Calculated properties

crystal; symmetry; method; remark; result
NaGe3P3; Pmc21, no. 26; revPBE; -; volume of the conventional unit cell (Z = 2) 341.6 Å³
InGa2Al3As6; Cm, no. 8; GFN1-xTB (tight binding); -; "volume of the conventional unit cell (Z = 2) 550.2 Å³; volume per atom 22.92 Å³"
Sr4Ca3CdCo4(PO4)8; P1; r2SCAN+U; -; "volume of the conventional unit cell 653.1 Å³; number of atoms in the cell 52; volume per atom 12.56 Å³"
Sn3PbSeS3; P4/mmm; r2SCAN; -; "volume of the conventional unit cell 206.4 Å³; number of formula units Z 1"
ThZr5Pt3; Fmm2, no. 42; r2SCAN; -; "volume of the conventional unit cell (Z = 8) 1529 Å³; volume per atom 21.23 Å³"
YMg2Ir; Pnma; r2SCAN; -; "volume of the conventional unit cell 682.2 Å³; number of atoms in the cell 32"
In6Ga6AsP2Sb9; P1, no. 1; PET-MAD-S 1.6+D3(BJ) (machine-learned potential); -; "volume of the conventional unit cell 700.9 Å³; number of formula units Z 1"
Ni2BrCl3; P1, no. 1; rVV10; doubtful: it relaxed to a cell whose proportions differ from the given one's by over 8%; "volume of the conventional unit cell 129.5 Å³; number of formula units Z 1"
Li2TiCl6; C2/m, no. 12; r2SCAN+rVV10; -; "volume of the conventional unit cell 379.6 Å³; number of formula units Z 2"
tetragonal Mo2N; -; revPBE+D3; -; volume of the conventional unit cell (12 atoms) 139.4 Å³
La4PoTe3; Pm-3m, no. 221; PET-MAD-S 1.6 (machine-learned potential); -; "volume of the conventional unit cell 273.7 Å³; number of formula units Z 1; volume per atom 34.21 Å³"
Hf2GeN; P63/mmc; PET-MAD-S 1.6 (machine-learned potential); -; volume of the conventional unit cell (8 atoms) 123.0 Å³
ordered Ba0.5Sr0.5LaNSe; Pc, no. 7; PBEsol; -; volume of the conventional unit cell (16 atoms) 444.1 Å³
trigonal LiNbO3; -; PET-MAD-S 1.6+D3(BJ) (machine-learned potential); -; "volume of the conventional unit cell (hexagonal axes) 311.0 Å³; number of atoms in the cell 30"
Ga5Ge; Cmmm; SevenNet-0 (machine-learned potential); -; volume of the conventional unit cell (Z = 2) 231.0 Å³
GeAs3; R-3m, no. 166; r2SCAN; -; volume of the conventional unit cell (hexagonal axes, Z = 6) 588.2 Å³
HfMoV4; F-43m; TM; -; volume of the conventional unit cell (Z = 4) 360.5 Å³
Y2Sc3Ni3; C2/m, no. 12; r2SCAN; -; volume of the conventional unit cell (32 atoms) 649.0 Å³
TaVCo; Amm2; r2SCAN; -; volume of the conventional unit cell (24 atoms) 330.7 Å³
NiAs-type ScTe; P63/mmc, no. 194; r2SCAN+rVV10; -; "volume of the conventional unit cell 101.3 Å³; number of formula units Z 2"
LiTmMnO4; P4/nmm, no. 129; PBE+U; -; volume of the conventional unit cell (14 atoms) 159.6 Å³
dolomite-type BaTi(BO3)2; -; r2SCAN; -; volume of the conventional unit cell (hexagonal axes, 30 atoms) 360.9 Å³
B1 ScAs; -; r2SCAN; -; "volume of the conventional unit cell (8 atoms) 164.1 Å³; volume per atom 20.51 Å³"
ScFeH4; Cmcm; r2SCAN; -; "volume of the conventional unit cell (Z = 4) 170.2 Å³; volume per atom 7.090 Å³"
DyOCl; Cmme, no. 67; PBE; -; "volume of the conventional unit cell 208.1 Å³; number of formula units Z 4"
ScRhB; P-62m; r2SCAN; -; volume of the conventional unit cell (Z = 6) 231.7 Å³
Ba2SrAl; P4/mmm, no. 123; r2SCAN; -; "volume of the conventional unit cell 193.4 Å³; number of formula units Z 1"
Li4Ce3AgSe8; R-3m, no. 166; r2SCAN; -; volume of the conventional unit cell (hexagonal axes, Z = 3) 1139 Å³
NbPd3; Fmmm, no. 69; BEEF-vdW; -; "volume of the conventional unit cell 253.7 Å³; number of formula units Z 4"
Ti3Co4Ag; P3m1, no. 156; EAM (force field); -; "volume of the conventional unit cell 115.6 Å³; number of formula units Z 1; volume per atom 14.45 Å³"
TaNbV4; F-43m; rVV10; -; volume of the conventional unit cell (24 atoms) 369.5 Å³
TaN; P63/mmc, no. 194; optB86b-vdW; -; "volume of the conventional unit cell 43.20 Å³; number of formula units Z 2"